Calculated properties

rhombohedral BaTeF6 in R-3 (gap: G0W0) was studied in the Bethe-Salpeter equation (on r2SCAN's bands), where its binding energy of the lowest singlet exciton by the Bethe-Salpeter equation equals 1.413 eV, its height of the first bright exciton above the lowest singlet equals 0.000 meV, its separation of the lowest singlet from the first that isn't dark equals 0.000 meV, its total oscillator strength of the first bright exciton equals 3.62 per nm³, its best-polarised oscillator strength of the first bright exciton equals 5.4 per nm³ and its height of the lowest singlet exciton above the lowest triplet equals 1612.8 meV.